Ni3Ag3Sn2 (Pmm2) by GGA-PBE → unit cell volume (Z = 1) 131.7 Å³, volume per atom 16.46 Å³
Zn4S3Se (Cmmm, No. 65) by PET-OMat-S (machine-learned potential) → cell volume V 278.1 Å³, number of formula units Z 2
AuPt3 (R-3m, No. 166) by r2SCAN meta-GGA → conventional cell volume (hexagonal axes, 12 atoms) 189.5 Å³
As2Se3S (Cm, No. 8) by r2SCAN+D3(BJ) → cell volume V 580.5 Å³, number of formula units Z 4
In2MnS2Se2 (P1, No. 1) by GGA-PBEsol → unit cell volume 178.4 Å³, number of atoms in the cell 7, volume per atom 25.49 Å³
fluorite CaF2 by GGA-PBEsol → conventional cell volume (Z = 4) 159.3 Å³
NbTiC (R3m, No. 160) by r2SCAN meta-GGA → conventional cell volume (hexagonal axes) 123.1 Å³, number of atoms in the cell 9
cubic BiNa3 by PET-MAD-S 1.6 (machine-learned potential) → volume of the conventional unit cell (16 atoms) 438.1 Å³
GeBi2Te4 (I-4m2, No. 119) by MACE-MPA-0 (machine-learned potential) → conventional cell volume 474.5 Å³, number of formula units Z 2, volume per atom 33.89 Å³
GaZnZr4C2 (P-6m2, No. 187) by GGA-PBEsol → unit-cell volume 132.8 Å³, number of atoms in the cell 8, volume per atom 16.59 Å³
CaRu2BSnSi (P4mm, No. 99) by PET-OMat-S (machine-learned potential) → unit-cell volume 101.2 Å³, number of formula units Z 1
SnHgAg2Se4 (I-4, No. 82) by r2SCAN+rVV10 → volume of the conventional unit cell 443.4 Å³, number of atoms in the cell 16, volume per atom 27.71 Å³
ZrHfCN (P3m1, No. 156) by GGA-PBEsol → volume of the unit cell 48.29 Å³, number of formula units Z 1
CaRb2H4 (I4/mmm, No. 139) by r2SCAN meta-GGA → unit cell volume 297.2 Å³, number of atoms in the cell 14
SrY2Si3O10 (P-1) by r2SCAN+rVV10 → unit-cell volume (32 atoms) 406.1 Å³
Sc7HfAg4Ga4 (P-43m) by r2SCAN meta-GGA → conventional cell volume (Z = 1) 309.0 Å³
B1 GaN by GGA-PBE → conventional cell volume (Z = 4) 78.67 Å³, volume per atom 9.833 Å³
MoInN2 (Pmm2, No. 25) by r2SCAN meta-GGA → unit cell volume (4 atoms) 57.22 Å³
Ni8V (I4/mmm, No. 139) by MACE-MPA-0 (machine-learned potential) → conventional cell volume 199.1 Å³, number of formula units Z 2
CdIn2S4 (Fd-3m) by GGA-PBEsol → unit cell volume (56 atoms) 1280 Å³
B33 NiTi by r2SCAN meta-GGA → volume of the unit cell (Z = 4) 108.2 Å³, volume per atom 13.52 Å³
Al9Pt4Sc11 (Cmmm, No. 65) by r2SCAN meta-GGA → unit cell volume (48 atoms) 911.5 Å³
Sr20O8(AsO3)5(AsO4)3 (P1) by HSEsol → unit cell volume (Z = 1) 1058 Å³, volume per atom 16.79 Å³
Re4V (Fmmm, No. 69) by PET-OMAD-S (machine-learned potential) → unit-cell volume 286.3 Å³, number of atoms in the cell 20
Ba6VSiO10 (I-42m) by GGA-PBEsol → cell volume V (Z = 2) 608.5 Å³
Zn5Cu (R32, No. 155) by r2SCAN meta-GGA → unit cell volume (hexagonal axes) 241.2 Å³, number of atoms in the cell 18
ordered Ba0.5Sr0.5MgSi0.75Ge0.25 (I4mm, No. 107) by PET-OMAD-S (machine-learned potential) → cell volume V 634.3 Å³, number of atoms in the cell 24
Al2N (P3m1, No. 156) by r2SCAN meta-GGA → cell volume 229.3 Å³, number of atoms in the cell 18
Cd3Be2SSe4 (Imm2, No. 44) by PET-MAD-S 1.6+D3(BJ) (machine-learned potential) → cell volume (20 atoms) 449.8 Å³, volume per atom 22.49 Å³
SnMnCdO4 (P4122, No. 91) by r2SCAN+U → volume of the unit cell (Z = 4) 372.4 Å³
In2CuAg (Amm2, No. 38) by r2SCAN+SOC → volume of the unit cell 153.6 Å³, number of formula units Z 2, volume per atom 19.20 Å³
Ga2ZnMgSr (I-4m2, No. 119) by PET-OMat-S (machine-learned potential) → unit cell volume 225.6 Å³, number of formula units Z 2